First-principles data

compound; symmetry; system; functional; remark; result
Cd3AsCl3; Pnma; -; HSE06; -; calculated energy band gap 2.46 eV
HfO2; Pca21; F on O's site next to interstitial O; HSE06; the host may rearrange around F_O–O_i(0); complex binding energy for neutral pair from neutral constituents (positive if bound) 3.39 eV
Rb2AgPbF6; #87; -; r²SCAN; -; "distance between the nearest silver and fluorine atoms 2.28 angstrom; distance between the nearest lead and fluorine atoms 2.30 angstrom; distance between the nearest rubidium and fluorine atoms 2.93 angstrom"
potassium antimony hexafluoride; #206; vacancy on the F sublattice; r2SCAN with HSE06 band edges; By its imaginary polar vibration the perfect crystal would distort at 0 K, and these numbers are for the undistorted form; "unpaired-electron count n_unp at a net charge of +1 0.00; unpaired-electron count n_unp at a net charge of 0 1; unpaired-electron count n_unp at a net charge of -1 0.00"
ScTe2; #164; -; r2SCAN+rVV10; -; formation energy per atom -1.04 eV atom⁻¹
SrBi3CuS6; #26; at 300 K; r²SCAN; -; "median group velocity v_g of the heat carriers in the most thermally resistive direction 1.4 km/s; τ_median of heat carriers along the axis of smallest κ 21 ps"
BiGaO3; #161; -; r²SCAN; -; "refractive index for light polarized perpendicular to the c axis 2.370; n_c 2.304"
MgFeTi4O10; #38; -; r2SCAN+U; -; magnetic moment per atom 0.00 μB per atom
NiWSe2Cl2; #156; temperature: 300, mass of: Ni, mass: 140.0; Boltzmann equation in r2SCAN+rVV10, with Ni's mass set to 140; without scattering by spins; "Tr(κ_ph)/3 at T = 300 K from the phonon Boltzmann equation at the r2SCAN level, with one atomic species assigned a different mass 18.97 W m⁻¹ K⁻¹; maximum directional κ_L at 300 K from the r2SCAN phonon Boltzmann transport equation with one element's mass modified 28.15 W m⁻¹ K⁻¹; r2SCAN BTE phonon thermal conductivity κ_ph in the direction of poorest heat conduction at 300 K, with one element assigned a different mass 0.63 W m⁻¹ K⁻¹; ratio of maximum to minimum directional lattice thermal conductivity at 300 K from the Boltzmann transport equation with r2SCAN and an altered atomic mass for one element 44.58; isotopically pure average lattice thermal conductivity at 300 K (r2SCAN, BTE, one element's mass changed) 20.11 W m⁻¹ K⁻¹; BTE-calculated LTC along the a axis at 300 K using r2SCAN with one element assigned a different mass 28.15 W m⁻¹ K⁻¹"
Ta10Ga6N; #162; -; r²SCAN; -; "real part of the dielectric constant at a wavelength of 633 nm 9.4; optical dielectric constant (imaginary part, 633 nm) 24"
ScHf4Ir2Cu3Sn5; #5; -; r²SCAN; -; "shear modulus 71 GPa; Young's modulus E 178 GPa"
TiO2(100) (P42/mnm) on top of MgO(100) (Fm-3m); -; -; r2SCAN+rVV10 with HSE06 band edges; -; "valence band offset of the film with respect to the substrate 0.36 eV; conduction band offset of the film with respect to the substrate -2.96 eV"
SbSeCl; #12; 2D sheet, 1 layer; PET-MAD-S 1.6+D3(BJ) (machine-learned potential); -; energy of cleavage 0.28 J m-2
C9H11N3O2S; #2; -; r2SCAN+rVV10; -; "EFG V_zz (S) 21.2 ×10²¹ V/m²; asymmetry parameter η of the S EFG tensor 0.50; magnitude of e²qQ/h at the S site 35.6 MHz; highest-frequency S NQR line 18.5 MHz"
NaLiPbO3; #12; -; r2SCAN+SOC; -; "spin splitting ΔE_VB 0.00 meV; spin-splitting coefficient α_VB 0.00 eV Å; magnitude of the conduction-band spin splitting 0.00 meV; k-linear conduction-band spin-splitting coefficient 0.00 eV Å"
K3ReF8; #186; -; r2SCAN shifted to the HSE06 gap; -; "E_onset (direct absorption, α = 1/μm) 3.72 eV; calculated absorption onset relative to the band gap 0.00 eV; E_onset (direct absorption, α = 10/μm) 7.14 eV; α_dir(589 nm) 0.00 per μm; photovoltaic efficiency limit of a 0.5 μm film from direct optical transitions 0.2 %"
TiCo7; Fm-3m; -; PBEsol; -; bulk elastic modulus 216 GPa
Y3Si; Pnma; -; r²SCAN; -; "plasma frequency ω_p 1.23 eV; rms band velocity at the Fermi level 2.08 ×10⁵ m/s; figure of merit ρ_0λ 70.8 ×10⁻¹⁶ Ω m²; lowest Drude plasma frequency 1.07 eV; maximum Drude plasma frequency 1.31 eV; resistivity–mean free path product along the best axis 60.0 ×10⁻¹⁶ Ω m²"
AgCu2TaSe4; #111; -; r2SCAN and r2SCAN+rVV10; signs depend on the cell's orientation; "electronic term of the EO tensor element r41 0.64 pm/V; electronic term of the EO tensor element r63 0.58 pm/V"
monoclinic aluminum orthoniobate; -; Cl incorporated on the O sublattice, site 4i at 0.14 0 0.03; r2SCAN with HSE06 band edges; -; "unpaired-electron count n_unp at a net charge of +1 0.00; unpaired-electron count n_unp at a net charge of 0 1"
SrTi4O8; #2; -; r2SCAN+U; -; "n-type DOS effective mass 3.6 m_e; effective density of states for electrons at T = 300 K 1.7e+20 cm^-3; energy difference from the first conduction band to the next with the same spin 0.04 eV; effective hole mass 8.2 m_e; hole DOS effective mass 15 m_e; valence-band effective DOS at 300 K 1.5e+21 cm^-3"
SrAg2RuF8; #10; -; r²SCAN; -; "second-order elastic constant C11 70.5 GPa; second-order elastic constant C12 42.5 GPa; second-order elastic constant C13 29.0 GPa; second-order elastic constant C22 104 GPa; second-order elastic constant C23 41.5 GPa; second-order elastic constant C33 73.6 GPa"
MoTe2(001) (P21/m)/RbNdO2(0001) (R-3m) contact; -; -; r2SCAN+rVV10 with HSE06 band edges; "this method failed a lab check: a barrier's change between two metals on one substrate; 4f levels left out"; "φ_Bn 4.07 eV; φ_Bp 0.721 eV"
ordered W0.25Mo0.75S1.75Te0.25; #6; -; r2SCAN+rVV10; -; "lattice parameter along the a axis 5.554 angstrom; b 3.221 angstrom; unit-cell edge length c 12.80 angstrom; ρ_calc 5.973 g/cm^3; mean nearest-neighbour (NN) spacing 2.428 angstrom; lattice angle β of the conventional cell 90.11 degrees"